Simulation summary

With r²SCAN+rVV10, we obtain for LiAuI3 (P-1, No. 2) a V_zz at the Li nucleus of -0.023 ×10²¹ V/m², a η_Q(Li) of 0.62, an abs(C_Q) for Li of 0.022 MHz and a highest pure quadrupole resonance frequency of lithium of 0.012 MHz.